First-principles data

crystal, symmetry, method, result
Ba2 Cu3, "R-3m, #166", r2SCAN+rVV10, "unit-cell volume (hexagonal axes, 30 atoms) 847.8 Å³"
CrCo7As24, R-3, DFT-r2SCAN, unit cell volume (hexagonal axes) 1689 Å³; number of formula units Z 3